{"compound": "MnCo", "space_group": "Pm-3m, no. 221", "method": "DFT (r2SCAN)", "total magnetic moment [μB/formula unit]": 4.05}
{"compound": "DyIrSi3", "space_group": "I4mm, no. 107", "method": "PBEsol+U", "remark": "other calculations of this phase find no net moment", "total spin moment per formula unit [μB]": 5.00}
{"compound": "Sc5Ge2", "space_group": "Ibam, no. 72", "method": "DFT (r2SCAN)", "total magnetic moment per formula unit [μB]": 2.84}
{"compound": "CoCu2Ni", "space_group": "C2/m, no. 12", "method": "DFT (r2SCAN)", "remark": "another spin order may be lower", "magnetic moment per formula unit [μB]": 2.16}
{"compound": "TiV3O6", "space_group": "R3, no. 146", "method": "hybrid DFT (HSE06)", "remark": "other calculations of this phase find no net moment", "magnetic moment [μB/formula unit]": 7.0}
{"compound": "BaRu4As12 skutterudite", "method": "DFT-PBE", "net magnetic moment [μB per formula unit]": 0.00}
{"compound": "Ru3Co5Si8", "space_group": "Cm", "method": "DFT (r2SCAN)", "remark": "another spin order may be lower", "total magnetic moment per formula unit [μB]": 1.52}
{"compound": "Cu2SnTe3", "space_group": "Imm2, no. 44", "method": "r2SCAN+rVV10", "net magnetic moment [μB per formula unit]": 0.00}
{"compound": "La2Ga4O9", "space_group": "Pbam", "method": "r2SCAN+rVV10", "magnetic moment [μB per formula unit]": 0.00}
{"compound": "Ba27O26(O2)", "space_group": "I4/mmm", "method": "DFT (r2SCAN)", "M_tot per f.u. [μB]": 0.00}
{"compound": "Mn2Ni2GeSi", "space_group": "Pmc21, no. 26", "method": "DFT (r2SCAN)", "magnetic moment [μB/formula unit]": 6.32}
{"compound": "ruthenium monosilicide", "space_group": "Pnma, no. 62", "method": "DFT (r2SCAN)", "total spin moment per formula unit [μB]": 0.00}
{"compound": "Tb2MgTiO6", "space_group": "P21/c, no. 14", "method": "DFT (r2SCAN)", "remark": "4f moments left out", "magnetic moment [μB per formula unit]": 0.00}
{"compound": "SnS3", "space_group": "Pnma", "method": "r2SCAN+rVV10", "magnetic moment [μB per formula unit]": 0.00}
{"compound": "Ti4S3O3", "space_group": "C2", "method": "hybrid DFT (HSE06)", "remark": "another spin order may be lower", "M_tot per f.u. [μB]": 4.0}
{"compound": "ScMnFeCo3", "space_group": "R3m, no. 160", "method": "DFT (r2SCAN)", "remark": "another spin order may be lower", "magnetic moment [μB/formula unit]": 10.79}
{"compound": "cesium tetrachlorocuprate", "space_group": "Pnma, no. 62", "method": "r2SCAN+D4", "net moment [μB/formula unit]": 1.00}
{"compound": "defect chalcopyrite cadmium thioaluminate", "space_group": "I-4, no. 82", "method": "hybrid DFT (HSE06)", "total spin moment [μB/formula unit]": 0.00}
{"compound": "MnRu2Bi", "space_group": "Immm", "method": "hybrid DFT (HSE06)", "remark": "another spin order may be lower", "total spin moment [μB/formula unit]": 4.30}
{"compound": "Ni4Ta2O9", "space_group": "P-3c1", "method": "r2SCAN+U", "magnetic moment [μB per formula unit]": 0.00}
{"compound": "TiNbN2", "space_group": "P63/mmc, no. 194", "method": "DFT (r2SCAN)", "remark": "the magnetic order is undecided", "total magnetic moment [μB/formula unit]": 0.4}
{"compound": "Li2MnF5", "space_group": "C2/c, no. 15", "method": "r2SCAN+U", "net moment per formula unit [μB]": 0.00}
{"compound": "AuVO2", "space_group": "R-3m, no. 166", "method": "PBE+D3(BJ)", "remark": "another spin order may be lower", "magnetic moment [μB/formula unit]": 1.01}
{"compound": "NaSn2VBr8", "space_group": "P2/m, no. 10", "method": "r2SCAN+U+rVV10", "total magnetic moment [μB/formula unit]": 0.00}